First-principles data

formula	space group	case	theory	workfunction [eV]
CaCu2F8Ga	C2/m, No. 12	(010) face, terminated by 2 F over CaCu2GaF4	r²SCAN	5.49
SiTc	P2_13, No. 198	(210) face	r²SCAN	4.41
Re3Fe2Si3	P63/mcm	(10-10) surface	r²SCAN	4.80
Gd2Ir3Zn	R-3m, No. 166	(12-32) face	r²SCAN	3.62